Simulation summary

Formula & Space group & Functional & Mean altermagnetic spin-splitting energy calculated with the HSE06 hybrid functional [eV] \\
\hline
4H-BaCrO3 & #194 & a test of r²SCAN+U's magnetic order (no splitting calculated) & 0.000 \\
MgMn4Se5 & P63/mmc & a test of r²SCAN+rVV10's magnetic order (no splitting calculated) & 0.000 \\